ZrSn2SSe5 (Cm) was studied in HSE06+D3, where its cell volume equals 472.8 Å³ and its number of formula units Z equals 2.
CdI2-type nickel ditelluride was studied in WC, where its cell volume (3 atoms) equals 66.26 Å³.